Computed values

intermetallic FeRu3Ir4 [No. 12] by r²SCAN → magnetic moment 0.00 μB/atom
Rh2WO6 [P42/mnm] by HSE → calculated energy band gap 1.22 eV
RuAl(110) (Pm-3m) on an In4Te3(010) (Pnnm) substrate, lattice match 2 by r²SCAN+rVV10 → d_min (film–substrate) 2.60 Å, interfacial dipole shift 0.628 eV
LaMg2Pd [Cmcm] by r²SCAN → F_vib(50 K) 26 meV atom⁻¹, F_vib(100 K) 21 meV atom⁻¹, F_vib(200 K) -2 meV atom⁻¹, F_vib(298 K) -35 meV atom⁻¹, F_vib(600 K) -183 meV atom⁻¹, F_vib(1000 K) -438 meV atom⁻¹
C14H26Cu2N4O10 [No. 2] by HSE → calculated energy band gap 3.43 eV
cubic scandium(III) oxide [No. 206], structure relaxed at the r²SCAN level by HISS → calculated minimum direct band gap 6.62 eV; vs lab value: band gap 6.0 eV (cubic)
calcium lanthanum chromium oxide CaLa2CrO6 [No. 2] by r²SCAN+U and HSE06 → high-frequency dielectric constant ε∞ 4.71, ε0 − ε∞ 29.6, optical refractive index 2.17, refractive index anisotropy (Δn) 0.098, R (below Eg) 0.136, αe 17.4 Å³ per formula unit
Sc2MgSn3 [C2/c] by r²SCAN → formation energy from the elements -0.47 eV atom⁻¹